{"compound": "Sc6As2Te3S", "space_group": "C2/m, #12", "method": "r²SCAN", "elastic shear modulus [GPa]": 51.8, "modulus of elasticity [GPa]": 128, "Poisson's ratio": 0.23, "crystallographic density Dx [g/cm3]": 5.16, "bulk modulus (K) [GPa]": 79.8, "elastic anisotropy index Aᵁ": 0.50}
{"compound": "VCoLa2O6", "space_group": "P2_1/c, #14", "method": "r²SCAN", "elastic shear modulus [GPa]": 57, "modulus of elasticity [GPa]": 152}
{"compound": "CeMnAs2O8", "space_group": "I-4m2, #119", "method": "r²SCAN+U", "elastic shear modulus [GPa]": 46.4, "modulus of elasticity [GPa]": 124, "Poisson's ratio": 0.34, "crystallographic density Dx [g/cm3]": 5.06, "bulk modulus (K) [GPa]": 124, "elastic anisotropy index Aᵁ": 1.5}
{"compound": "V2NaK3O7", "space_group": "C2/m, #12", "method": "r²SCAN", "elastic shear modulus [GPa]": 22.1, "modulus of elasticity [GPa]": 55.9, "Poisson's ratio": 0.26, "crystallographic density Dx [g/cm3]": 2.82, "bulk modulus (K) [GPa]": 37.4, "elastic anisotropy index Aᵁ": 0.67}
{"compound": "Ti6N7", "space_group": "P-3m1, #164", "method": "r²SCAN+rVV10", "elastic shear modulus [GPa]": 186, "modulus of elasticity [GPa]": 460}
{"compound": "Cr8Fe3MgO16", "space_group": "P-4m2, #115", "method": "r²SCAN+U", "elastic shear modulus [GPa]": 70.0, "modulus of elasticity [GPa]": 187, "Poisson's ratio": 0.34, "crystallographic density Dx [g/cm3]": 4.87, "bulk modulus (K) [GPa]": 191, "elastic anisotropy index Aᵁ": 0.60}
{"compound": "AgAsO2", "space_group": "P2_1, #4", "method": "r²SCAN", "elastic shear modulus [GPa]": 10, "modulus of elasticity [GPa]": 29}
{"compound": "TaTi3N", "space_group": "Pm-3m, #221", "method": "r²SCAN", "elastic shear modulus [GPa]": 96.3, "modulus of elasticity [GPa]": 247, "Poisson's ratio": 0.28, "crystallographic density Dx [g/cm3]": 7.79, "bulk modulus (K) [GPa]": 188, "elastic anisotropy index Aᵁ": 0.35}
{"compound": "AgCu2Pd2Y", "space_group": "Imm2, #44", "method": "r²SCAN", "elastic shear modulus [GPa]": 52.7, "modulus of elasticity [GPa]": 139, "Poisson's ratio": 0.32, "crystallographic density Dx [g/cm3]": 9.19, "bulk modulus (K) [GPa]": 131, "elastic anisotropy index Aᵁ": 0.18}
{"compound": "Ag3CuCa4", "space_group": "Pmm2, #25", "method": "r²SCAN", "elastic shear modulus [GPa]": 16.3, "modulus of elasticity [GPa]": 42.9, "Poisson's ratio": 0.32, "crystallographic density Dx [g/cm3]": 4.36, "bulk modulus (K) [GPa]": 38.3, "elastic anisotropy index Aᵁ": 0.59}
{"compound": "Al4NiSr2Ge2", "space_group": "I4/mmm, #139", "method": "r²SCAN", "elastic shear modulus [GPa]": 48.6, "modulus of elasticity [GPa]": 115, "Poisson's ratio": 0.18, "crystallographic density Dx [g/cm3]": 4.37, "bulk modulus (K) [GPa]": 58.2, "elastic anisotropy index Aᵁ": 0.26}
{"compound": "MgRhAl", "space_group": "Imm2", "method": "PBEsol", "elastic shear modulus [GPa]": 59, "modulus of elasticity [GPa]": 148}